Calculated properties

GdNi2Si2 in I4/mmm by r2SCAN meta-GGA -> G 75.1 GPa, elastic modulus 191 GPa, transverse contraction ratio 0.27, theoretical density 7.32 g/cm3, bulk modulus −V(∂P/∂V) 142 GPa, elastic anisotropy (universal index) 0.26
orthorhombic ScMgZr2 in #25 by r2SCAN meta-GGA -> NN Zr–Zr separation 3.10 angstrom, dNN(Sc–Zr) 3.11 angstrom, dNN(Mg–Zr) 3.18 angstrom